With PET-MAD-S 1.6 (machine-learned potential), we obtain for monoclinic BiSbTe2Se2 (Cm) (1 + 1 superlattice) a volume of 34 Å³ per atom.

Calculations on infinite-layer SrCuO2 with MACE-MPA-0 (machine-learned potential) yield a volume of 14 Å³ per atom.

Calculations on orthorhombic Ni2IrCu (Cmmm) with DFT (r2SCAN) yield a volume of 12 Å³ per atom.

Calculations on hexagonal CaRh6Sb4 (P-6m2) with r²SCAN+rVV10 yield a volume of 18 Å³ per atom.